Simulation summary

Crystal	Space group	System	Method	Remark	Result
Sc6Ge2SiTe3	C2/m	-	r2SCAN meta-GGA	-	plasma frequency 2.18 eV; rms Fermi velocity 5.59 ×10⁵ m/s; resistivity times mean free path 58.8 ×10⁻¹⁶ Ω m²; lowest plasma frequency 2.06 eV; highest plasma frequency 2.26 eV; resistivity times mean free path along best axis 54.5 ×10⁻¹⁶ Ω m²
orthorhombic BiSbO4	Cmcm	-	r2SCAN meta-GGA	-	energy above hull 82 meV/atom; cohesive energy 4.13 eV/atom; density 8.00 g/cm³; formation energy with spin-orbit coupling -1.344 eV/atom
Sr2ZrTaO6	C2/m	-	r2SCAN meta-GGA	-	permittivity at 633 nm (ε1) 1.3; permittivity at 633 nm (ε2) 0.46
CsLiFe2Br8	C2/m	-	HSE06 hybrid DFT	-	sizes of the largest moments within atomic spheres (Fe) 3.93 μB; sizes of the largest moments within atomic spheres (Br) 0.14 μB
hexagonal ordered Sr0.5Ca0.5P	P-62m	mobile holes (h⁺)	r²SCAN + SOC	The undoped crystal's own electrons and holes change the coefficient by 10 μV/K or more up to 10¹⁹ per cm³ at 900 K, and the second set's often at heavier doping and lower temperature too. Those values hang on the gap, and on giving electrons and holes the same relaxation time. r2SCAN usually makes a gap too narrow. HSE06 gives these bands a gap of 1.11 eV	Seebeck coefficient at 900 K (doping 1e+18 per cm³) 41 μV/K; Seebeck coefficient at 900 K (doping 1e+19 per cm³) 398 μV/K; Seebeck coefficient at 900 K (doping 1e+20 per cm³) 245 μV/K; Seebeck coefficient at 900 K (doping 1e+21 per cm³) 87 μV/K
orthorhombic Ba2RhPdIn4	Amm2	-	r2SCAN meta-GGA	-	width of hyperbolic range 0.00 eV; mean interband ε2 from 800 to 2500 nm 31
tetragonal CuBe2GaSe4	I-42m	-	r2SCAN meta-GGA	-	largest Pockels coefficient 0.85 pm/V; largest n3r 15.7 pm/V; largest n3r over the permittivity along the field 1.70 pm/V
rhombohedral SrZn3Sb3	R-3	-	HSE06 hybrid DFT	-	calculated band gap 0.00 eV
monoclinic Cs2Cu3HgF12	C2/m	-	r2SCAN meta-GGA	-	net magnetic moment 0.09 μB/atom
rhombohedral MnGe2Te4	R-3m	at 300 K	r²SCAN+rVV10	-	frequency below which heat is carried (50%) 52 cm-1; frequency below which heat is carried (90%) 78 cm-1
trigonal RbKSn2As2	P3m1	-	r²SCAN+rVV10	-	mean electron effective mass 0.12 m_e
orthorhombic NaCuCd4In2S8	Amm2	-	r2SCAN meta-GGA	-	onset of strong absorption (10 per μm) 2.402 eV; reflectance at 589 nm 20.63 %; refractive index at 589 nm 2.612; extinction coefficient at 589 nm 0.341; refractive index at 193 nm 2.342; extinction coefficient at 193 nm 1.531
tetragonal Pd12AlBi3	P4/mmm	-	r2SCAN meta-GGA	-	electrons per atom (filled shells, Bi 6p) 2.9; band centre from the Fermi level (filled shells, Bi 6p) -4.80 eV
monoclinic Ta4Nb3Au2	C2/m	-	r2SCAN meta-GGA	-	permittivity at 633 nm (ε1) -5.0; permittivity at 633 nm (ε2) 26
trigonal SrAgPuCl6	P-31c	-	r²SCAN+U	-	formation energy -2.11 eV/atom
monoclinic RbMgInAs2	C2/m	-	r²SCAN+rVV10	-	electron mass (along b) 0.10 m_e; electron mass (at 5° from [101]) 0.22 m_e; electron mass (at 14° from [10−1]) 0.27 m_e